Crystal & Symmetry & Theory & Result \\
\hline
IrAg2Zn5 & I4/mmm & r2SCAN & energy above the ground-state hull 33 meV atom⁻¹; cohesive energy (E$_{coh}$) 2.67 eV per atom; N(E$_F$) 0.26 per eV per atom; bare Sommerfeld coefficient 4.88 mJ/(mol K²); crystal density 10.47 g/cm³; formation energy per atom including spin-orbit coupling -0.137 eV per atom \\
orthorhombic Ba$_3$PtAu$_2$ intermetallic & #65 & r2SCAN & energy above the ground-state hull 33 meV atom⁻¹; cohesive energy (E$_{coh}$) 3.90 eV per atom; N(E$_F$) 0.55 per eV per atom; bare Sommerfeld coefficient 7.80 mJ/(mol K²); crystal density 9.15 g/cm³; formation energy per atom including spin-orbit coupling -0.753 eV per atom \\
tetragonal Pd$_7$BiAs$_2$ (palladium bismuth arsenide) & #139 & r2SCAN & energy above the ground-state hull 21 meV atom⁻¹; cohesive energy (E$_{coh}$) 4.01 eV per atom; N(E$_F$) 0.51 per eV per atom; bare Sommerfeld coefficient 12.1 mJ/(mol K²); crystal density 10.78 g/cm³; formation energy per atom including spin-orbit coupling -0.308 eV per atom \\
monoclinic Pr$_2$Sm$_3$NpN$_6$ (praseodymium samarium neptunium nitride) & #12 & r2SCAN & energy above the ground-state hull 0.0 meV atom⁻¹; N(E$_F$) 0.19 per eV per atom; bare Sommerfeld coefficient 5.3 mJ/(mol K²); crystal density 8.90 g/cm³; M$_{tot}$ (excl. 4f) 0.00 μB per formula unit; formation energy per atom including spin-orbit coupling -1.646 eV per atom \\